[r²SCAN+D3(BJ)] S₂Se₄SnTiZr (space group #8): cell volume (Z = 2) = 429.4 Å³
[DFT-LDA] As₅B₂Ga₃ (space group #160): cell volume (hexagonal axes) = 555.3 Å³, number of formula units Z = 3, volume per atom = 18.51 Å³
[OFR2] ordered Mg₀.₂₅Cd₀.₇₅B₂ (space group #191): cell volume (12 atoms) = 128.6 Å³, volume per atom = 10.72 Å³
[PBE+U] AsCo₃O₇ (space group #160): cell volume (hexagonal axes, 33 atoms) = 393.0 Å³
[MACE-MPA-0 (machine-learned potential)] Pt6PbAl (space group P4/mmm): cell volume (Z = 1) = 131.0 Å³, volume per atom = 16.37 Å³
[r2SCAN meta-GGA] Ir₂P (space group #225): cell volume = 170.8 Å³, number of formula units Z = 4
[r2SCAN meta-GGA] Al₃As₃InP (space group #25): cell volume = 188.2 Å³, number of formula units Z = 1, volume per atom = 23.52 Å³
[r2SCAN meta-GGA] IrK₃Na₂O₆ (space group #12): cell volume (Z = 2) = 342.5 Å³, volume per atom = 14.27 Å³